First-principles data

formula	space group	method	lightness (L*)	a* value	b* coordinate in CIELAB colour space	C*
Sc2HfZr3N6	C2/m	r²SCAN	93	-16	64	65
SrPdZn₂	#166	r²SCAN	84	-1	14	14
Ag3Au7Sn2	P2/m	r²SCAN	91	0.00	10	10
Sc₄Au₅Zn	#123	r²SCAN	76	-4	11	12
Ti₆C₄P	#63	r²SCAN	74	1	0.00	1
Sr₂Ag₄Zn₅	#69	r²SCAN	85	0.00	3	3
Sr3Au8Sn3	Pnnm	r²SCAN	82	0.00	5	5
CaMgPd₅P₂	#123	r²SCAN	83	1	5	6
VMnFeGe	#216	r²SCAN	84	4	-3	5
Nb₁₂ZnSn₃	#47	r²SCAN	80	3	2	3
YAuIn₃	#107	r²SCAN	83	0.00	-2	2
LaPdGe₂	#63	r²SCAN	76	-1	5	5
La₂Au₆Al₃	#167	r²SCAN	78	-1	5	6
AgAl3	P-1	r²SCAN	90	1	-1	2
Cs₃AgPb₂Br₉	#164	r²SCAN+rVV10	37	0.00	-9	9
Sr₂PdGe₂	#12	r²SCAN	72	-3	3	4
Co2MnSn	Fm-3m	r²SCAN	75	0.00	-6	6
Ta₅Mn₄Pd	#123	r²SCAN	80	0.00	0.00	0.00
Sc3Ru4Al	Pmmm	r²SCAN	66	5	-8	9
Ce₆Mg₂₃Si	#225	r²SCAN	81	2	-4	4
Mg16TaAl12	I-43m	r²SCAN	92	-1	1	1
VSiAs	#129	r²SCAN	77	-1	-2	2
Cu2InGa2	P63/mmc	r²SCAN	90	-2	-1	3
Zr₄Rh₇Ga₆	#229	r²SCAN	81	-7	2	7
Y₃Zr₄	#176	r²SCAN	81	-2	0.00	2
Hf₈RhPd₃	#123	r²SCAN	80	2	4	4
DyPtAs	#194	r²SCAN	72	1	3	3
PdTi2Se6	C2/m	r²SCAN+rVV10	67	0.00	-2	2
Y₃Pd₂Zn₇	#166	r²SCAN	81	4	20	20
TaPd₆Au₅	#65	r²SCAN	84	-2	3	4
BaZnBiF	#129	r²SCAN+rVV10	72	-6	-5	8
EuTiN₂	#59	r²SCAN	58	-3	-7	7